formula	space group	functional	net moment [μB/formula unit]
CsLiCoF₄	P4/mmm	HSE06	0.00
Zn₂NiO₃	P-3m1	r²SCAN	0.00